formula; space group; method; result
Ca₂TiSnO₆; R3m, no. 160; GGA-PBEsol; cell volume (hexagonal axes, Z = 3) 371.5 Å³
Hf₃Al₃C; Fd3̄m, no. 227; r²SCAN; "cell volume (Z = 16) 1835 Å³; volume per atom 16.38 Å³"